Calculated properties

formula  space group  method  EZP (ML potential) [meV per atom]  MLIP vibrational entropy S_vib at 298 K [J/(mol K)]
monoclinic SbBO3  P2_1/c, monoclinic  a learned potential, harmonic, on a structure that the potential relaxed and DFT didn't  95.8  93.0